DFT results

## bilayer with AlOCl on top of MoS$_2$
HSE06 with r2SCAN's spin-orbit shift results
calculated band gap E$_g$ of MoS$_2$: 2.07 eV
calculated band gap E$_g$ of AlOCl: 7.51 eV

## bilayer with MgI$_2$ on top of SiH
HSE06 with r2SCAN's spin-orbit shift results
calculated band gap E$_g$ of SiH: 2.91 eV
calculated band gap E$_g$ of MgI$_2$: 4.25 eV